Calculated properties

[PBEsol] Hf3Ru2Ni (space group P4/mmm), (110) slab, film 4.5 angstroms in thickness: electron work function = 4.0 eV